CdKN3O6 [R3, #146]
functional: DFT-r2SCAN
energy above hull: 112 meV/atom
cohesive energy: 3.73 eV/atom
density: 3.20 g/cm³